Calculated properties

Compound  Space group  Case  Method  Remark  Result
vaterite-type YBO3  C2/c  holes  r2SCAN with spin–orbit coupling  -  S at carrier concentration 1e+18 cm⁻³ and T = 900 K 827 μV/K; S at carrier concentration 1e+19 cm⁻³ and T = 900 K 628 μV/K; S at carrier concentration 1e+20 cm⁻³ and T = 900 K 430 μV/K; S at carrier concentration 1e+21 cm⁻³ and T = 900 K 231 μV/K
CdS  #160  holes  HSE06 with spin–orbit coupling  -  S at carrier concentration 1e+18 cm⁻³ and T = 900 K 729 μV/K; S at carrier concentration 1e+19 cm⁻³ and T = 900 K 531 μV/K; S at carrier concentration 1e+21 cm⁻³ and T = 900 K 153 μV/K
La2Mo2O9  #1  holes  r2SCAN with spin–orbit coupling  -  S at carrier concentration 1e+18 cm⁻³ and T = 900 K 756 μV/K; S at carrier concentration 1e+19 cm⁻³ and T = 900 K 558 μV/K; S at carrier concentration 1e+20 cm⁻³ and T = 900 K 359 μV/K; S at carrier concentration 1e+21 cm⁻³ and T = 900 K 158 μV/K
CaAg2O4  #88  conduction electrons  r2SCAN with spin–orbit coupling  The undoped crystal's own electrons and holes change the coefficient by 10 μV/K or more up to 10¹⁸ per cm³ at 900 K, and the second set's often at heavier doping and lower temperature too. Those values hang on the gap, and on giving electrons and holes the same relaxation time. r2SCAN usually makes a gap too narrow. HSE06 gives these bands a gap of 2.48 eV  S at carrier concentration 1e+18 cm⁻³ and T = 900 K -677 μV/K; S at carrier concentration 1e+19 cm⁻³ and T = 900 K -522 μV/K; S at carrier concentration 1e+20 cm⁻³ and T = 900 K -325 μV/K; S at carrier concentration 1e+21 cm⁻³ and T = 900 K -138 μV/K
Cs3ZnCl5  I4/mcm  holes  HSE06 with spin–orbit coupling  The holes are so heavy that they may hop rather than move in bands, which the calculation assumes  S at carrier concentration 1e+18 cm⁻³ and T = 900 K 818 μV/K; S at carrier concentration 1e+19 cm⁻³ and T = 900 K 619 μV/K; S at carrier concentration 1e+20 cm⁻³ and T = 900 K 420 μV/K; S at carrier concentration 1e+21 cm⁻³ and T = 900 K 219 μV/K
paracelsian (BaAl2Si2O8)  -  holes  r2SCAN with spin–orbit coupling  The holes are so heavy that they may hop rather than move in bands, which the calculation assumes  S at carrier concentration 1e+18 cm⁻³ and T = 900 K 859 μV/K; S at carrier concentration 1e+19 cm⁻³ and T = 900 K 661 μV/K; S at carrier concentration 1e+20 cm⁻³ and T = 900 K 463 μV/K; S at carrier concentration 1e+21 cm⁻³ and T = 900 K 263 μV/K
monoclinic SrAl2O4  -  holes  HSE06 with spin–orbit coupling  The holes are so heavy that they may hop rather than move in bands, which the calculation assumes  S at carrier concentration 1e+18 cm⁻³ and T = 900 K 829 μV/K; S at carrier concentration 1e+19 cm⁻³ and T = 900 K 630 μV/K; S at carrier concentration 1e+20 cm⁻³ and T = 900 K 432 μV/K; S at carrier concentration 1e+21 cm⁻³ and T = 900 K 238 μV/K
MgZn2Te3  #9  holes  r2SCAN with spin–orbit coupling  -  S at carrier concentration 1e+18 cm⁻³ and T = 900 K 639 μV/K; S at carrier concentration 1e+19 cm⁻³ and T = 900 K 441 μV/K; S at carrier concentration 1e+20 cm⁻³ and T = 900 K 249 μV/K; S at carrier concentration 1e+21 cm⁻³ and T = 900 K 93 μV/K
TaAs  #109  holes  r2SCAN with spin–orbit coupling  The undoped crystal's own electrons and holes change the coefficient by 10 μV/K or more up to 10²⁰ per cm³ at 300 K, up to 10²⁰ at 600 K and up to 10²¹ at 900 K, and the second set's often at heavier doping and lower temperature too. Those values, of which some even have their sign reversed, hang on the overlap, and on giving electrons and holes the same relaxation time. r2SCAN can close a real gap. HSE06 gives these bands no gap  S at carrier concentration 1e+18 cm⁻³ and T = 900 K -21 μV/K; S at carrier concentration 1e+19 cm⁻³ and T = 900 K -19 μV/K; S at carrier concentration 1e+20 cm⁻³ and T = 900 K 4 μV/K; S at carrier concentration 1e+21 cm⁻³ and T = 900 K 70 μV/K
ordered Hf0.25Zr0.75S2  #166  holes  r2SCAN with spin–orbit coupling  The undoped crystal's own electrons and holes change the coefficient by 10 μV/K or more up to 10¹⁸ per cm³ at 900 K, and the second set's often at heavier doping and lower temperature too. Those values hang on the gap, and on giving electrons and holes the same relaxation time. r2SCAN usually makes a gap too narrow. HSE06 gives these bands a gap of 1.60 eV  S at carrier concentration 1e+18 cm⁻³ and T = 900 K 601 μV/K; S at carrier concentration 1e+19 cm⁻³ and T = 900 K 527 μV/K; S at carrier concentration 1e+20 cm⁻³ and T = 900 K 332 μV/K; S at carrier concentration 1e+21 cm⁻³ and T = 900 K 147 μV/K
RuBr3  #59  holes  HSE06 with spin–orbit coupling  -  S at carrier concentration 1e+18 cm⁻³ and T = 900 K -170 μV/K; S at carrier concentration 1e+19 cm⁻³ and T = 900 K 567 μV/K; S at carrier concentration 1e+20 cm⁻³ and T = 900 K 438 μV/K; S at carrier concentration 1e+21 cm⁻³ and T = 900 K 239 μV/K
Cs6OCl4  #167  holes  HSE06 with spin–orbit coupling  The holes are so heavy that they may hop rather than move in bands, which the calculation assumes  S at carrier concentration 1e+18 cm⁻³ and T = 900 K 820 μV/K; S at carrier concentration 1e+19 cm⁻³ and T = 900 K 622 μV/K; S at carrier concentration 1e+20 cm⁻³ and T = 900 K 423 μV/K; S at carrier concentration 1e+21 cm⁻³ and T = 900 K 219 μV/K
C12H24MgO2  #2  holes  HSE06 with spin–orbit coupling  The holes are so heavy that they may hop rather than move in bands, which the calculation assumes  S at carrier concentration 1e+18 cm⁻³ and T = 900 K 720 μV/K; S at carrier concentration 1e+19 cm⁻³ and T = 900 K 522 μV/K; S at carrier concentration 1e+20 cm⁻³ and T = 900 K 322 μV/K; S at carrier concentration 1e+21 cm⁻³ and T = 900 K 117 μV/K
Li2O  #62  holes  HSE06 with spin–orbit coupling  -  S at carrier concentration 1e+18 cm⁻³ and T = 900 K 843 μV/K; S at carrier concentration 1e+19 cm⁻³ and T = 900 K 645 μV/K; S at carrier concentration 1e+20 cm⁻³ and T = 900 K 447 μV/K; S at carrier concentration 1e+21 cm⁻³ and T = 900 K 255 μV/K
YAlSi  #63  conduction electrons  r2SCAN with spin–orbit coupling  The undoped crystal's own electrons and holes change the coefficient by 10 μV/K or more up to 10²¹ per cm³ at 300 K, up to 10²¹ at 600 K and up to 10²¹ at 900 K, and the second set's often at heavier doping and lower temperature too. Those values, of which some even have their sign reversed, hang on the overlap, and on giving electrons and holes the same relaxation time. r2SCAN can close a real gap  S at carrier concentration 1e+18 cm⁻³ and T = 900 K 9 μV/K; S at carrier concentration 1e+19 cm⁻³ and T = 900 K 9 μV/K; S at carrier concentration 1e+20 cm⁻³ and T = 900 K 9 μV/K; S at carrier concentration 1e+21 cm⁻³ and T = 900 K 10 μV/K
Ba2AuInO4  #123  holes  HSE06 with spin–orbit coupling  -  S at carrier concentration 1e+18 cm⁻³ and T = 900 K 677 μV/K; S at carrier concentration 1e+19 cm⁻³ and T = 900 K 480 μV/K; S at carrier concentration 1e+20 cm⁻³ and T = 900 K 290 μV/K; S at carrier concentration 1e+21 cm⁻³ and T = 900 K 155 μV/K
SrZrSi3O9  #188  conduction electrons  r2SCAN with spin–orbit coupling  -  S at carrier concentration 1e+18 cm⁻³ and T = 900 K -738 μV/K; S at carrier concentration 1e+19 cm⁻³ and T = 900 K -541 μV/K; S at carrier concentration 1e+20 cm⁻³ and T = 900 K -348 μV/K; S at carrier concentration 1e+21 cm⁻³ and T = 900 K -183 μV/K
Ca3ZnGe5O14  #150  conduction electrons  r2SCAN with spin–orbit coupling  -  S at carrier concentration 1e+18 cm⁻³ and T = 900 K -518 μV/K; S at carrier concentration 1e+19 cm⁻³ and T = 900 K -322 μV/K; S at carrier concentration 1e+20 cm⁻³ and T = 900 K -144 μV/K
Na2OsO4  #189  conduction electrons  r2SCAN with spin–orbit coupling  The undoped crystal's own electrons and holes change the coefficient by 10 μV/K or more up to 10¹⁸ per cm³ at 300 K, up to 10²⁰ at 600 K and up to 10²¹ at 900 K, and the second set's often at heavier doping and lower temperature too. Those values, of which some even have their sign reversed, hang on the gap, and on giving electrons and holes the same relaxation time. r2SCAN usually makes a gap too narrow. HSE06 gives these bands a gap of 1.79 eV; The electrons are so heavy that they may hop rather than move in bands, which the calculation assumes  S at carrier concentration 1e+18 cm⁻³ and T = 900 K 385 μV/K; S at carrier concentration 1e+19 cm⁻³ and T = 900 K 384 μV/K; S at carrier concentration 1e+20 cm⁻³ and T = 900 K 348 μV/K; S at carrier concentration 1e+21 cm⁻³ and T = 900 K -171 μV/K
AgBiOS  #129  holes  r2SCAN with spin–orbit coupling  The undoped crystal's own electrons and holes change the coefficient by 10 μV/K or more up to 10¹⁸ per cm³ at 600 K and up to 10¹⁹ at 900 K, and the second set's often at heavier doping and lower temperature too. Those values, of which some even have their sign reversed, hang on the gap, and on giving electrons and holes the same relaxation time. r2SCAN usually makes a gap too narrow. HSE06 gives these bands a gap of 1.12 eV  S at carrier concentration 1e+19 cm⁻³ and T = 900 K 479 μV/K; S at carrier concentration 1e+20 cm⁻³ and T = 900 K 350 μV/K; S at carrier concentration 1e+21 cm⁻³ and T = 900 K 168 μV/K
PdSeO3  #11  holes  r2SCAN with spin–orbit coupling  The undoped crystal's own electrons and holes change the coefficient by 10 μV/K or more up to 10¹⁸ per cm³ at 900 K, and the second set's often at heavier doping and lower temperature too. Those values hang on the gap, and on giving electrons and holes the same relaxation time. r2SCAN usually makes a gap too narrow. HSE06 gives these bands a gap of 2.80 eV  S at carrier concentration 1e+18 cm⁻³ and T = 900 K 730 μV/K; S at carrier concentration 1e+19 cm⁻³ and T = 900 K 573 μV/K; S at carrier concentration 1e+20 cm⁻³ and T = 900 K 376 μV/K; S at carrier concentration 1e+21 cm⁻³ and T = 900 K 186 μV/K
Er2O2Se  #164  holes  r2SCAN with spin–orbit coupling  -  S at carrier concentration 1e+18 cm⁻³ and T = 900 K 641 μV/K; S at carrier concentration 1e+19 cm⁻³ and T = 900 K 444 μV/K; S at carrier concentration 1e+20 cm⁻³ and T = 900 K 252 μV/K; S at carrier concentration 1e+21 cm⁻³ and T = 900 K 105 μV/K
Ho2O2S  #164  conduction electrons  HSE  -  S at carrier concentration 1e+18 cm⁻³ and T = 900 K -659 μV/K; S at carrier concentration 1e+19 cm⁻³ and T = 900 K -461 μV/K; S at carrier concentration 1e+20 cm⁻³ and T = 900 K -269 μV/K; S at carrier concentration 1e+21 cm⁻³ and T = 900 K -114 μV/K
LiBF4  #152  holes  HSE06 with spin–orbit coupling  The holes are so heavy that they may hop rather than move in bands, which the calculation assumes  S at carrier concentration 1e+18 cm⁻³ and T = 900 K 970 μV/K; S at carrier concentration 1e+19 cm⁻³ and T = 900 K 771 μV/K; S at carrier concentration 1e+20 cm⁻³ and T = 900 K 573 μV/K; S at carrier concentration 1e+21 cm⁻³ and T = 900 K 374 μV/K